Computed values

Compound & Symmetry & Method & Result \\
\hline
BiLiSe$_2$ & R$\bar{3}$m & DFT-LDA & unit-cell volume (hexagonal axes, Z = 3) 272.3 Å³ \\
As$_4$Fe$_2$Ni$_2$Pd & P2$_1$/m & r²SCAN+rVV10 & cell volume (Z = 2) 251.5 Å³; volume per atom 13.97 Å³ \\
Cs3Ba2SbBr4 & R-3m & r²SCAN+rVV10 & conventional cell volume (hexagonal axes, Z = 3) 1342 Å³ \\
MoAsF6 & R-3 & MACE-MPA-0 (machine-learned potential) & volume of the unit cell (hexagonal axes, Z = 3) 378.0 Å³ \\
Sr2CdBi2 & Cmc21 & PET-OMat-S (machine-learned potential) & volume of the conventional unit cell (Z = 4) 728.3 Å³; volume per atom 36.42 Å³ \\
Cs2Rb3AgO2Te & Pmm2 & r²SCAN+D4 & volume of the unit cell 323.3 Å³; number of atoms in the cell 9; volume per atom 35.92 Å³ \\
beta-AlLi & - & DFT (r2SCAN) & unit cell volume 254.9 Å³; number of atoms in the cell 16 \\
Rb3NbO8 & I-42m & DFT (r2SCAN) & unit cell volume (24 atoms) 401.5 Å³ \\
BaCu$_4$O$_{16}$SrV$_4$ & I$\bar{4}$2d & r²SCAN+U & volume of the conventional unit cell 1311 Å³; number of formula units Z 4 \\
Ru3Pt2NiAl2 & P4/mmm & PET-MAD-S 1.6 (machine-learned potential) & cell volume (Z = 1) 107.5 Å³ \\
wurtzite ZnTe & P63mc & PET-OMAD-S (machine-learned potential) & volume of the unit cell 112.1 Å³; number of atoms in the cell 4 \\
NbTiMoN3 & Amm2 & DFT (PBEsol) & unit-cell volume 119.6 Å³; number of atoms in the cell 12 \\
Ta63NbN64 & Fm-3m & DFT (PBEsol) & cell volume V (Z = 4) 5376 Å³ \\
Si$_4$Ti$_2$VZr & Pmm2 & DFT (PBE) & unit cell volume 124.0 Å³; number of atoms in the cell 8 \\
Fe$_2$Ni$_9$Si & P4/mmm & MACE-MPA-0 (machine-learned potential) & unit-cell volume 132.5 Å³; number of atoms in the cell 12; volume per atom 11.04 Å³ \\
Lu$_3$Pd$_2$RhSn$_3$ & P$\bar{6}$2m & DFT (r2SCAN) & cell volume (Z = 1) 184.2 Å³ \\
LaS$_6$Ti$_2$Y & Fm$\bar{3}$m & SevenNet-0 (machine-learned potential) & conventional cell volume 779.1 Å³; number of formula units Z 4 \\
BaLiSScSe$_2$ & Cmcm & r²SCAN+D3(BJ)-ATM & conventional cell volume 555.5 Å³; number of atoms in the cell 24 \\
BeO$_4$Se & I$\bar{4}$ & MACE-MPA-0 (machine-learned potential) & conventional cell volume (12 atoms) 163.5 Å³ \\
rutile O$_2$Sn & - & PET-OMat-S (machine-learned potential) & unit-cell volume 75.76 Å³; number of formula units Z 2; volume per atom 12.63 Å³ \\
GeSi2O6 & C2 & DFT-LDA & conventional cell volume (18 atoms) 225.1 Å³ \\
Cd$_4$PbS$_5$ & C2/m & DFT-LDA & conventional cell volume 402.6 Å³; number of formula units Z 2 \\
L12 ZrAl3 & Pm-3m & optB88-vdW & conventional cell volume 69.18 Å³; number of atoms in the cell 4 \\
C$_8$Sc$_3$Zr$_6$ & P$\bar{3}$m1 & DFT (r2SCAN) & unit-cell volume (17 atoms) 237.0 Å³ \\